| crystal | symmetry | system | theory | remark | result | measured |
|---|---|---|---|---|---|---|
| orthorhombic Mg5Se4S | Immm, #71 | interstitial S | r2SCAN with HSE06 band edges | - | no. of unpaired e⁻ (charge +1) 1; no. of unpaired e⁻ (charge 0) 0.00 | - |
| monoclinic TiNiLi2O4 | P2/m, #10 | - | r2SCAN+U | - | average nickel spin moment with its induced spin polarisation included 2 μB | - |
| hexagonal WSi2 | P6222 | Sb substituting for Si, 1 in 18 | MS0 | doubtful: it includes the strain energy of another functional's geometry | ΔE_sub 2.96 eV | - |
| TaMoO4 | I41md | - | r2SCAN+U | - | effective mass of electrons 1.20 m₀ | - |
| hexagonal VTiS2Te2 | P-6m2, #187 | - | PBEsol+DMFT | - | largest paramagnetic-state d-shell local moment at long times 0.753 μB; max. d-shell μ_inst 2.005 μB; quasiparticle mass renormalization 1.593 | - |
| monoclinic Pu4C2Br5 | C2/m, #12 | - | r2SCAN+rVV10 | - | net magnetic moment μ 1.91 Bohr magnetons per atom | - |
| TiMoSi4C6 | Pmm2 | - | MACE-MPA-0 (machine-learned potential) | - | lowest q = 0 optical phonon frequency ν_opt (minus sign if imaginary) 58.30 cm-1 | - |
| orthorhombic RuK3H7 | Fmm2, #42 | - | DFT-r2SCAN | - | electron DOS effective mass 0.96 m₀; conduction band effective density of states N_c at 300 K 2.4e+19 per cm³; energy difference between the first and second conduction bands 0.30 eV; effective mass (holes) 26 m₀; valence band DOS mass 31 m₀; N_v at 300 K 4.3e+21 per cm³ | - |
| orthorhombic PbRb2S2 | Ibam, #72 | - | DFT-HSE06 | - | atomic volume 36.8 A^3/atom | - |
| cubic ZnSe(110)/tetragonal AgInS2(110) | - | - | r2SCAN+rVV10 | - | work of separation (WoS) 1.10 J m⁻²; shortest nearest-neighbor distance across the interface 2.29 Å; interfacial dipole -0.145 eV | - |
| monoclinic AlGa2InN2As2 | Pm, #6 | on the lattice of InGa2AlN2P2 | HISS | - | theoretical band gap E_g 0.00 eV | - |
| orthorhombic C3H3AgN2 | Pbca, #61 | - | r2SCAN+rVV10 | - | effective mass of electrons 1.30 m₀ | - |
| BAlN2 | Pca21 | +3% biaxial strain in the (001) plane | TPSS | - | atomic volume 8.2 A^3/atom | - |
| orthorhombic AlGa4LuLa2O12 | Ibca, #73 | - | DFT-r2SCAN | - | ρ_calc 6.53 g/cc; signed distance to the hull of all other phases (positive above) 30 meV atom⁻¹; cohesive energy of the solid 5.96 eV per atom | - |
| cubic CdS | F-43m, #216 | - | PBE0 | - | theoretical band gap E_g 2.63 eV | band gap = 2.42 eV (sphalerite, 298 K) |
| PbFCl-type LaSF(001)/rock-salt MgO(100) | - | - | r2SCAN+rVV10 | - | work of separation (WoS) 0.389 J m⁻²; shortest nearest-neighbor distance across the interface 2.89 Å; interfacial dipole 0.0945 eV | - |